Computed values

Co3ZnC [Pm-3m] was studied in DFT-HSE06 (remark: doubtful; without LO-TO splitting), where its highest Γ-point phonon frequency equals 720 1/cm. The (100) surface plane of BaAuIn₂Si [I4mm, tetragonal] (9.2 Å film) was studied in r²SCAN+SOC, where its electronic density of states near the Fermi level (within about 0.2 eV) equals 0.635 states/eV per atom. Within MACE-MPA-0 (machine-learned potential), Y₅ScPt₃Pd₃ [Imm2, orthorhombic] is found to have a formation energy of -1.05 eV atom⁻¹. Ti₃VGa₂ [Cmmm, orthorhombic] was studied in DFT-r2SCAN, where its μ_0M_s equals 0.079 T and its Fermi-level spin polarization equals -40 %. beta-CoGa (+3% biaxial strain in the (111) plane, other dimensions held) was studied in DFT-PBEsol, where its lowest zone-center optical phonon frequency (negative if imaginary) equals 199.2 1/cm. Within r²SCAN with HSE06 band edges, a H interstitial (Hᵢ) in Ba₄TiN₄ [P1̄, triclinic] is found to have a (+1/-1) level relative to the valence band maximum of 1.05 eV and a (+1/-1) level's depth below the conduction band minimum of 0.62 eV. MgHg₂ZnSe₄ [I4̄2m, tetragonal] was studied in DFT-r2SCAN, where its density ρ equals 6.23 g/cm³, its formation energy ΔEcp relative to the most competing phases equals 19 meV/atom and its E_coh equals 2.47 eV atom⁻¹. Within DFT-r2SCAN, ZrNbTc₂ [P4/mmm, tetragonal] is found to have a density of states at the Fermi level of 0.69 per eV per atom. Ba4AgInSe6 [P21/c] was studied in r²SCAN+rVV10, where its formation energy equals -1.80 eV atom⁻¹. Within DFT-r2SCAN, W3MoCr4 [P4/mmm] is found to have a bulk elastic modulus of 278 GPa. non-crystalline In₆Sb₁₃Se₈₁ (at.%) was studied in r²SCAN+rVV10 (remark: a learned potential made the glass), where its density ρ equals 4.76 g/cm³. Ca₅ZnGa₂ [I4/mcm, tetragonal] was studied in DFT-r2SCAN, where its μ_0M_s equals 0.041 T and its Fermi-level spin polarization equals -6 %.